Computed values

With r²SCAN+rVV10 shifted to the HSE06 gap, we obtain for RbTlSe (P3m1) a theoretical onset above band gap of 0.13 eV, an onset of direct absorption at 10 per μm of 2.71 eV, a direct absorption at 589 nm of 0.00 per μm and an efficiency of an ideal solar cell 0.5 μm thick by direct absorption of 18.4 %. Calculations on Cm2Ti2O5S2 (I4/mmm) with r²SCAN shifted to the HSE06 gap yield a theoretical onset above band gap of 0.86 eV, an onset of direct absorption at 10 per μm of 3.60 eV, a direct absorption at 589 nm of 0.032 per μm and an efficiency of an ideal solar cell 0.5 μm thick by direct absorption of 6.4 %. Calculations on K3AgMg2F9 (C2/m) with r²SCAN shifted to the HSE06 gap yield a theoretical onset above band gap of 0.39 eV, an onset of direct absorption at 10 per μm of 3.32 eV, a direct absorption at 589 nm of 0.00 per μm and an efficiency of an ideal solar cell 0.5 μm thick by direct absorption of 3.0 %. Calculations on Tl₄Ce₃ScS₈ (R3̄m) with r²SCAN+rVV10 shifted to the HSE06 gap yield a theoretical onset above band gap of 0.05 eV, an onset of direct absorption at 10 per μm of 4.25 eV, a direct absorption at 589 nm of 1.1 per μm and an efficiency of an ideal solar cell 0.5 μm thick by direct absorption of 17.7 %. With r²SCAN+rVV10 shifted to the HSE06 gap, we obtain for Ra₂PoF₂ (I4/mmm) a theoretical onset above band gap of 0.05 eV, an onset of direct absorption at 10 per μm of 3.39 eV, a direct absorption at 589 nm of 0.00 per μm and an efficiency of an ideal solar cell 0.5 μm thick by direct absorption of 9.2 %. Calculations on Ta₄Pt₅Ge₅ (I4̄) with r²SCAN shifted to the HSE06 gap yield a theoretical onset above band gap of 0.44 eV, an onset of direct absorption at 10 per μm of 2.29 eV, a direct absorption at 589 nm of 0.76 per μm and an efficiency of an ideal solar cell 0.5 μm thick by direct absorption of 15.6 %. With r²SCAN shifted to the HSE06 gap, we obtain for ZnSe (P6₃mc) a theoretical onset above band gap of 0.03 eV, an onset of direct absorption at 10 per μm of 3.76 eV, a direct absorption at 589 nm of 0.00 per μm and an efficiency of an ideal solar cell 0.5 μm thick by direct absorption of 12.9 %. Calculations on Na₂MgZrSe₄ (P2/m) with r²SCAN shifted to the HSE06 gap yield a theoretical onset above band gap of 0.07 eV, an onset of direct absorption at 10 per μm of 2.76 eV, a direct absorption at 589 nm of 1.6 per μm and an efficiency of an ideal solar cell 0.5 μm thick by direct absorption of 27.9 %. With r²SCAN+rVV10 shifted to the HSE06 gap, we obtain for Cu₂CdSiTe₂Se₂ (Fmm2) a theoretical onset above band gap of 0.13 eV, an onset of direct absorption at 10 per μm of 2.38 eV, a direct absorption at 589 nm of 7.3 per μm and an efficiency of an ideal solar cell 0.5 μm thick by direct absorption of 29.6 %. With r²SCAN shifted to the HSE06 gap, we obtain for PrZnSbO (P4/nmm) (remark: 4f levels left out) a theoretical onset above band gap of 1.84 eV, an onset of direct absorption at 10 per μm of 2.76 eV, a direct absorption at 589 nm of 0.20 per μm and an efficiency of an ideal solar cell 0.5 μm thick by direct absorption of 3.3 %. Calculations on Tl-1212 TlSr₂YCu₂O₇ with r²SCAN shifted to the HSE06 gap yield a theoretical onset above band gap of 0.84 eV, an onset of direct absorption at 10 per μm of 3.21 eV, a direct absorption at 589 nm of 0.00 per μm and an efficiency of an ideal solar cell 0.5 μm thick by direct absorption of 3.0 %. Calculations on Mn₂NbTe₃ (P2₁/m) with r²SCAN+rVV10 shifted to the HSE06 gap yield a theoretical onset above band gap of 0.56 eV, an onset of direct absorption at 10 per μm of 1.55 eV, a direct absorption at 589 nm of 23 per μm and an efficiency of an ideal solar cell 0.5 μm thick by direct absorption of 18.2 %. With r²SCAN+U+rVV10 shifted to the HSE06 gap, we obtain for Na₂WCl₆ (P2₁/c) a theoretical onset above band gap of 0.28 eV, an onset of direct absorption at 10 per μm of 2.86 eV, a direct absorption at 589 nm of 0.00 per μm and an efficiency of an ideal solar cell 0.5 μm thick by direct absorption of 10.7 %. With r²SCAN+rVV10 shifted to the HSE06 gap, we obtain for FrRb₂Au₃P₂ (R3̄m) a theoretical onset above band gap of 0.36 eV, an onset of direct absorption at 10 per μm of 2.45 eV, a direct absorption at 589 nm of 0.78 per μm and an efficiency of an ideal solar cell 0.5 μm thick by direct absorption of 20.7 %. With r²SCAN+rVV10 shifted to the HSE06 gap, we obtain for BaPb₂Te₃ (Immm) a theoretical onset above band gap of 0.16 eV and an onset of direct absorption at 10 per μm of 2.06 eV. Calculations on Cs₂TlUCl₈ (P2/m) with r²SCAN+U shifted to the HSE06 gap yield a theoretical onset above band gap of 0.17 eV, an onset of direct absorption at 10 per μm of 3.81 eV, a direct absorption at 589 nm of 2.7 per μm and an efficiency of an ideal solar cell 0.5 μm thick by direct absorption of 21.2 %.